Calculations on Al and Hf on each other's sites in AlHf3N (space group Cmcm, orthorhombic) (charge: 0) with DFT (r2SCAN) yield a close anti-site pair energy of 3.53 eV.
With DFT (r2SCAN), we obtain for TiAg3NaSe4 (space group P-43m, cubic) a lowest Γ-point phonon frequency excluding acoustic modes (imaginary reported as negative) of 29.53 cm⁻¹, a direction-averaged optical dielectric constant of 5.521, a static refractive index n(0) averaged over directions of 2.350 and a birefringence (n_e − n_o) of 0.000.
Calculations on SnHCl3 (space group P21/c, monoclinic) with r2SCAN+rVV10 yield a mean Bader atomic volume of tin of 26.0 Å³, a mean Bader atomic volume of hydrogen of 4.0 Å³ and a mean Bader atomic volume of chlorine of 32.3 Å³.
With r2SCAN+rVV10, we obtain for SnSr2Te3 (space group Immm, orthorhombic) an electric field gradient V_zz at Sr of -0.89 ×10²¹ V/m², an asymmetry parameter of the electric field gradient at Sr of 0.39, a magnitude of C_Q(Sr) of 6.59 MHz, a highest Sr NQR frequency of 1.09 MHz, an electric field gradient V_zz at Sn of 1.03 ×10²¹ V/m² and an asymmetry parameter of the electric field gradient at Sn of 0.60.